Computed values

When Ca2Fe2Si2N in C2/m is calculated with r²SCAN, the log moment slope with log volume is 1.54 and the hydrostatic bulk modulus is 86.2 GPa.

We ran r²SCAN on rhombohedral Ag$_{6}$F$_{12}$Ge in R$\bar{3}$, rhombohedral and found that its log moment slope with log volume is -0.02 and its hydrostatic bulk modulus is 62.4 GPa.

We ran r²SCAN on orthorhombic Co$_{2}$HoIn in Pmma, orthorhombic (remark: 4f moments left out) and found that its log moment slope with log volume is 0.53 and its hydrostatic bulk modulus is 99.0 GPa.

When tetragonal AlMn$_{2}$ in I4/mmm, tetragonal is calculated with r²SCAN, the log moment slope with log volume is 1.18 and the hydrostatic bulk modulus is 87.2 GPa.

We ran r²SCAN on monoclinic C$_{3}$F$_{2}$La$_{6}$ in C2/m, monoclinic and found that its log moment slope with log volume is 0.47 and its hydrostatic bulk modulus is 64.1 GPa.

When tetragonal Ba$_{3}$IrO$_{7}$ in P4/mbm, tetragonal is calculated with r²SCAN, the log moment slope with log volume is -0.68 and the hydrostatic bulk modulus is 81.7 GPa.

We ran r²SCAN on Zr2Ag3 in P4/nmm and found that its log moment slope with log volume is 0.87 and its hydrostatic bulk modulus is 118 GPa.

When tetragonal La$_{5}$Sr in P4/mmm, tetragonal is calculated with r²SCAN, the log moment slope with log volume is 1.39 and the hydrostatic bulk modulus is 19.9 GPa.

We ran r²SCAN on Ag3(O2)F2 in C2/m and found that its log moment slope with log volume is 0.51 and its hydrostatic bulk modulus is 49.6 GPa.

When tetragonal CaCoNiSi$_{2}$ in I$\bar{4}$m2, tetragonal is calculated with r²SCAN, the log moment slope with log volume is 2.12 and the hydrostatic bulk modulus is 109 GPa.

When hexagonal Fe$_{3}$Si$_{2}$Sr in P6$_{3}$/mmc, hexagonal is calculated with r²SCAN, the log moment slope with log volume is 1.05 and the hydrostatic bulk modulus is 85.0 GPa.

We ran r²SCAN on rhombohedral Co$_{4}$InTi$_{3}$ in R$\bar{3}$m, rhombohedral and found that its log moment slope with log volume is 2.00 and its hydrostatic bulk modulus is 160 GPa.